Computed values

Calculations on Ca4MgS5 [Immm] with HISS yield a conventional cell volume (20 atoms) of 439.0 Å³.

Calculations on orthorhombic TaSn2 [Fddd] with DFT-PBEsol yield a conventional cell volume of 1049 Å³, a number of atoms in the cell of 48 and a volume per atom of 21.86 Å³.